Computed values

Heusler MnRh2Ge was studied in r2SCAN, where its convex hull distance ΔE_hull equals 0.0 meV per atom, its atomization energy per atom equals 5.08 eV atom⁻¹, its DOS at EF equals 0.28 per eV per atom, its bare linear specific-heat coefficient γb equals 2.60 mJ/(mol K²) and its density ρ equals 10.07 g/cm3.
Within PBEsol+DMFT, Fe2Ca2N3 (C2/m, #12) (-2.4% [010] uniaxial strain) is found to have a γ of 23.989 mJ/(mol K²).
CoTi (Pm-3m, #221) (-3.6% [111] uniaxial strain) was studied in PBEsol+DMFT, where its γ equals 9.212 mJ/(mol K²).
Within r2SCAN, LaYIrPd (F-43m) is found to have a convex hull distance ΔE_hull of 91 meV per atom, an atomization energy per atom of 5.62 eV atom⁻¹, a DOS at EF of 0.56 per eV per atom, a bare linear specific-heat coefficient γb of 5.24 mJ/(mol K²), a density ρ of 9.86 g/cm3 and an E_form (SOC) of -0.781 eV atom⁻¹.
Within r2SCAN+rVV10, 67TiO2–33GeO2 glass (mol%) (remark: a learned potential made the glass) is found to have a vibrational entropy at 300 K of 2.13 k_B per atom and a zero-point energy per atom of 76.7 meV per atom.
Within r2SCAN, Pd5LaP (P4/mmm, #123) is found to have a convex hull distance ΔE_hull of 97 meV per atom, an atomization energy per atom of 4.66 eV atom⁻¹, a DOS at EF of 0.38 per eV per atom, a bare linear specific-heat coefficient γb of 6.30 mJ/(mol K²) and a density ρ of 9.71 g/cm3.
Within r2SCAN, Zr2Pt3CuSi4 (P-4m2) is found to have a convex hull distance ΔE_hull of 9 meV per atom, an atomization energy per atom of 5.99 eV atom⁻¹, a DOS at EF of 0.29 per eV per atom, a bare linear specific-heat coefficient γb of 6.9 mJ/(mol K²), a density ρ of 9.95 g/cm3 and an E_form (SOC) of -0.887 eV atom⁻¹.
NiRh2S4 (Fd-3m) was studied in r2SCAN, where its heat capacity at constant volume (50 K) equals 25.9 J/(mol K), its heat capacity at constant volume (100 K) equals 77.0 J/(mol K), its heat capacity at constant volume (200 K) equals 135.1 J/(mol K), its heat capacity at constant volume (298 K) equals 154.7 J/(mol K), its heat capacity at constant volume (600 K) equals 169.4 J/(mol K) and its heat capacity at constant volume (1000 K) equals 172.9 J/(mol K).
Si7C (P-43m, #215) was studied in r2SCAN, where its heat capacity at constant volume (50 K) equals 13.6 J/(mol K), its heat capacity at constant volume (100 K) equals 49.6 J/(mol K), its heat capacity at constant volume (200 K) equals 114.4 J/(mol K), its heat capacity at constant volume (298 K) equals 150.4 J/(mol K), its heat capacity at constant volume (600 K) equals 184.8 J/(mol K) and its heat capacity at constant volume (1000 K) equals 194.4 J/(mol K).
Within r2SCAN+rVV10, amorphous Nb58Zr18Te24 oxide (remark: a learned potential made the glass) is found to have a vibrational entropy at 300 K of 2.45 k_B per atom and a zero-point energy per atom of 68.8 meV per atom.
Within r2SCAN, Ag3Ca6Ge5 (Cm, #8) is found to have a convex hull distance ΔE_hull of 0.0 meV per atom, an atomization energy per atom of 3.51 eV atom⁻¹, a DOS at EF of 0.40 per eV per atom, a bare linear specific-heat coefficient γb of 13.0 mJ/(mol K²) and a density ρ of 4.64 g/cm3.
SnPdAu2 (R3m, #160) (lattice parameters set to Au2CuSn values) was studied in PBEsol+DMFT, where its γ equals 3.468 mJ/(mol K²).